DFT results

Sb2O5 [C2/c, No. 15], conduction electrons
functional: r2SCAN + spin-orbit coupling
highest power factor normalised by the relaxation time at 300 K: 2.1 ×10¹⁰ W/(m K² s)
highest power factor normalised by the relaxation time at 600 K: 5.7 ×10¹⁰ W/(m K² s)
highest power factor normalised by the relaxation time at 900 K: 10 ×10¹⁰ W/(m K² s)

Ca2Pt2Bi [C2/c, No. 15]
functional: DFT (r2SCAN)
real part of the dielectric function at 633 nm: 4.9
imaginary dielectric function ε2(633 nm): 16

MgHgS2 [Cm], at 300 K
functional: DFT (r2SCAN)
median mean free path of heat-carrying phonons: 9.7 nm
median phonon group velocity (heat-carrying modes): 2.0 km/s
median lifetime of heat-carrying phonons: 3.5 ps

Ba5Ge4 [C2/m, No. 12]
functional: DFT (r2SCAN)
real part of the dielectric function at 633 nm: 5.8
imaginary dielectric function ε2(633 nm): 15

NaY(PO4)F [C2/m, No. 12], F vacancy (VF)
functional: r2SCAN with HSE06 band edges
remark: further charges may be stable
E_ZPL (hole capture, initial charge 0): 5.56 eV
Franck–Condon relaxation energy on hole trapping by the 0 charge state: 1.63 eV
⟨ħω⟩ (h⁺ capture, initial q = 0): 44 meV
Huang–Rhys factor (lower bound) for hole capture in the 0 charge state: 36.8
crossing-point barrier for nonradiative multiphonon hole capture by the center in charge state 0: 2.36 eV
peak emission energy Eem for hole capture at charge 0 (if radiative): 3.93 eV

ThTe2 [P-3m1]
functional: r2SCAN+rVV10
heat of formation: -1.35 eV atom⁻¹

MnRu2Ga3 [C2, No. 5]
functional: DFT (r2SCAN)
heat of formation: -0.32 eV atom⁻¹

Ca2BeN2 [I4/mmm, No. 139], using the Sr2BeN2 cell parameters
functional: DFT (r2SCAN)
remark: doubtful
one-third of the trace of the high-frequency dielectric tensor: 5.056
directionally averaged long-wavelength refractive index: 2.249

half-Heusler ScAuSn [F-43m]
functional: r2SCAN + spin-orbit coupling
remark: The undoped crystal's own electrons and holes change the coefficient by 10 μV/K or more up to 10¹⁹ per cm³ at 300 K, up to 10²⁰ at 600 K and up to 10²⁰ at 900 K, and the second set's often at heavier doping and lower temperature too. Those values, of which some even have their sign reversed, hang on the gap, and on giving electrons and holes the same relaxation time. r2SCAN usually makes a gap too narrow. HSE06 gives these bands a gap of 0.17 eV
Seebeck coefficient at zero doping and 300 K with 1/τ(E) ∝ DOS(E): 88 uV/K
Seebeck coefficient at zero doping and 600 K with 1/τ(E) ∝ DOS(E): 53 uV/K
Seebeck coefficient at zero doping and 900 K with 1/τ(E) ∝ DOS(E): 40 uV/K

Mn2Pd9Bi [P4/mmm, No. 123]
functional: DFT (r2SCAN)
shear modulus of elasticity: 49.5 GPa
tensile modulus: 134 GPa
Poisson ratio (ν): 0.36
calculated density: 11.3 g cm⁻³
K: 155 GPa
AU: 0.73

Ni4NbWAl6 [C2/m, No. 12]
functional: PET-OMat-S (machine-learned potential)
G_VRH: 74.46 GPa
aggregate Young's modulus Y (VRH): 192.2 GPa
Poisson's ratio (Hill): 0.291
polycrystalline longitudinal sound velocity: 6.066 km/s
polycrystalline shear wave velocity: 3.295 km/s
Debye temperature derived from elastic moduli: 458.7 K

LiRu3O8 [P2_1/c, No. 14]
functional: DFT (r2SCAN)
principal EFG component Vzz at the Li site: 0.071 ×10²¹ V/m²
electric field gradient asymmetry η at the lithium nucleus: 0.46
Li NQCC (absolute value): 0.068 MHz
highest nuclear quadrupole resonance frequency of lithium: 0.035 MHz

Cu2MgO4 [R3m], at 300 K
functional: DFT (r2SCAN)
a-axis phonon thermal conductivity κph: 14 W/(m·K)
lattice contribution to the b-axis thermal conductivity: 14 W/(m·K)
c-axis lattice thermal conductivity: 12 W/(m·K)

NaF(100) contacted by NiSi2(111)
functional: r2SCAN+rVV10 with HSE06 band edges
remark: this method failed a lab check: a barrier's change between two metals on one substrate
electron barrier height: 2.31 eV
hole barrier height: 6.53 eV

CdIrF6 [R-3]
functional: DFT (PBEsol)
polycrystalline shear wave velocity: 1.483 km/s
Debye temperature derived from elastic moduli: 203.2 K

BaSr4Au [C2/c]
functional: DFT (r2SCAN)
calculated density: 3.71 g cm⁻³
formation enthalpy with spin-orbit coupling: -0.290 eV atom⁻¹

BaZn4O5 [Pmn21]
functional: DFT (r2SCAN)
calculated density: 6.04 g cm⁻³
formation energy with respect to competing phases: 31 meV/atom
cohesive energy: 4.07 eV atom⁻¹

CsEuO2 [P63/mmc]
functional: DFT (r2SCAN)
principal EFG component Vzz at the Cs site: -22.8 ×10²¹ V/m²
electric field gradient asymmetry η at the cesium nucleus: 0.00
Cs NQCC (absolute value): 1.89 MHz
highest nuclear quadrupole resonance frequency of cesium: 0.406 MHz
principal EFG component Vzz at the O site: 1.37 ×10²¹ V/m²
electric field gradient asymmetry η at the oxygen nucleus: 0.00

Co5Al [C2/m]
functional: DFT (r2SCAN)
μ_0M_s: 1.53 T
spin polarisation P(EF): -66 %

Zr2RhPd [Pmc2_1, No. 26]
functional: DFT (r2SCAN)
bare Drude plasma energy: 3.02 eV
lowest principal unscreened plasma frequency: 2.75 eV
lowest plasmon frequency: 14.41 eV
solar absorptance of an opaque sample: 44 %
visible transmittance T_vis at a film thickness of 10 nm: 24 %
hyperbolic bandwidth: 0.00 eV

TiNbCP [P-6m2]
functional: DFT (r2SCAN)
minimum titanium–carbon bond distance d_min: 2.17 Å
minimum niobium–carbon bond distance d_min: 2.24 Å
minimum titanium–phosphorus bond distance d_min: 2.51 Å
minimum niobium–phosphorus bond distance d_min: 2.55 Å

CsUH2Br8 [P-1, No. 2]
functional: r2SCAN+rVV10
principal EFG component Vzz at the Cs site: 1.48 ×10²¹ V/m²
electric field gradient asymmetry η at the cesium nucleus: 0.89
Cs NQCC (absolute value): 0.123 MHz
highest nuclear quadrupole resonance frequency of cesium: 0.024 MHz
principal EFG component Vzz at the H site: 1.79 ×10²¹ V/m²
electric field gradient asymmetry η at the hydrogen nucleus: 0.01

BaBiO(BO3) [Pnma, No. 62], T/K = 300
functional: DFT (r2SCAN)
median group velocity of heat-carrying phonons along the direction of highest thermal conductivity: 1.6 km/s
median relaxation time of heat-carrying phonons along the highest-κ direction: 8.2 ps

Ca3IrN3 [Cmcm, No. 63]
functional: DFT (r2SCAN)
Im ε_inter at ħω = 0.5 eV: 4.0
Im ε_inter at ħω = 0.75 eV: 5.9
Im ε_inter at ħω = 1 eV: 4.2
Im ε_inter at ħω = 1.25 eV: 4.8
Im ε_inter at ħω = 1.5 eV: 7.1
Im ε_inter at ħω = 2 eV: 3.1